Calculated properties

wurtz-stannite CdCu2Se4Si by HSE => computed band gap 1.6 eV
AgBiS2 (space group R-3m, #166) by r2SCAN shifted to the HSE06 gap => refractive index at 589 nm (across c) 5.28, refractive index at 589 nm (along c) 4.49
NH4GdP4O12 (space group C2/c) by r2SCAN shifted to the HSE06 gap => refractive index at 589 nm (at 5° from a) 1.58, refractive index at 589 nm (along b) 1.58, refractive index at 589 nm (nearly perpendicular to the ab plane) 1.61
gamma AlTi, uniaxially strained by -3% along [001], zero transverse strain by GGA-PBEsol => lowest optical phonon at the zone centre (negative if imaginary) 291.4 cm⁻¹